Computed values

Crystal	Symmetry	System	Method	Result
orthorhombic SrAuZn3	Fmm2	-	HSE06 hybrid DFT	D(E) averaged from about 0.4 eV below to about 0.4 eV above EF 0.436 states/eV per atom
triclinic LaPt5Sb	P-1	neutral antisite Sb on the Pt sublattice (site 1 of 5), 42-atom supercell	DFT (PBEsol)	D(E) averaged from about 0.4 eV below to about 0.4 eV above EF 0.450 states/eV per atom
monoclinic NbMoIr2Co4	Pm	1:1 superlattice	r2SCAN meta-GGA	D(E) averaged from about 0.4 eV below to about 0.4 eV above EF 0.814 states/eV per atom
monoclinic Sc8As4S3	C2/m	-	r²SCAN-L	D(E) averaged from about 0.4 eV below to about 0.4 eV above EF 0.453 states/eV per atom
orthorhombic BaIr2Sn2	Cmme	Ge atom occupying a Sn lattice site (4-fold site), 1 of 12 replaced	DFT (PBEsol)	D(E) averaged from about 0.4 eV below to about 0.4 eV above EF 0.577 states/eV per atom
tetragonal NbRhPtPd	P4mm	keeping the CrRhPtPd lattice	DFT (PBEsol)	D(E) averaged from about 0.4 eV below to about 0.4 eV above EF 0.813 states/eV per atom
Hf2Cu3Ga	Fmmm	neutral Hf-on-Cu antisite (site 2 of 2), 36-atom cell	N12	D(E) averaged from about 0.4 eV below to about 0.4 eV above EF 0.696 states/eV per atom
orthorhombic ordered Ta0.75Nb0.25Se2	Imm2	-	r²SCAN+D3(BJ)	D(E) averaged from about 0.4 eV below to about 0.4 eV above EF 0.620 states/eV per atom; mixing energy relative to TaSe2 and NbSe2 in the P63/mmc structure -2.543 meV atom⁻¹
Ag5AuO4	C2/m	-	DFT (PBEsol)	D(E) averaged from about 0.4 eV below to about 0.4 eV above EF 0.510 states/eV per atom; isotropic shear modulus μ (Hill approximation) 9.90 GPa; Young's modulus E in the Hill approximation 27.87 GPa; largest normal-mode wavenumber at the simulation cell's Brillouin-zone center 590.0 1/cm; mixing energy relative to Au3O2 and Ag3O2 in the R-3m structure -10.94 meV atom⁻¹; Poisson's ratio (Voigt–Reuss–Hill average) 0.407